Compound; Symmetry; Theory; Result
BaCaMgSbAs; Cmc21; r2SCAN+rVV10 and r2SCAN; "peak center of the strongest Raman line 88 cm-1; area % of the strongest Raman peak 28; absolute Raman scattering efficiency of the strongest line 1100 ×10⁻⁹ per cm per sr; total Raman scattering efficiency S 3900 ×10⁻⁹ per cm per sr; average electronic dielectric constant 8.52"
C15 Mo2Zr; -; r2SCAN; peak center of the strongest Raman line 195 cm-1
LaCoTeO6; P312; r2SCAN+U and r2SCAN; "peak center of the strongest Raman line 721 cm-1; area % of the strongest Raman peak 59; absolute Raman scattering efficiency of the strongest line 370 ×10⁻⁹ per cm per sr; total Raman scattering efficiency S 630 ×10⁻⁹ per cm per sr; average electronic dielectric constant 4.28"
CaSn2Te3; Immm; r2SCAN+rVV10 and r2SCAN; "peak center of the strongest Raman line 92 cm-1; area % of the strongest Raman peak 49; absolute Raman scattering efficiency of the strongest line 49000 ×10⁻⁹ per cm per sr; total Raman scattering efficiency S 99000 ×10⁻⁹ per cm per sr; average electronic dielectric constant 21.18"
ScYO2S; P4mm, No. 99; r2SCAN; "peak center of the strongest Raman line 572 cm-1; area % of the strongest Raman peak 27; absolute Raman scattering efficiency of the strongest line 140 ×10⁻⁹ per cm per sr; total Raman scattering efficiency S 500 ×10⁻⁹ per cm per sr; average electronic dielectric constant 4.56"